DFT results

compound, space group, case, method, remark, result
tetragonal Ti6CoLaSr17Ge2O36, #107, -, DFT-r2SCAN, -, static dielectric constant 38.3
orthorhombic ordered Mg2.5Zn0.5N2, #59, -, DFT-r2SCAN, -, average LO phonon energy 61 meV
monoclinic Bi5O10N, #14, "O vacancy (V(O)), 4e site (0.48, 0.74, 0.72)", r²SCAN with HSE06 band edges, further charges may be stable, E(0/2+) - E_VBM 2.48 eV; E_CBM - E(0/2+) 1.44 eV
Ca4Cu3Al, Pmm2, -, HISS, -, mean density of states in a window of roughly ±0.4 eV centred on E_F 0.515 states/eV per atom